* Freon 31 [P21, no. 4]: r²SCAN+D3(BJ) lowest optical phonon at the zone centre (negative if imaginary) 56.88 cm⁻¹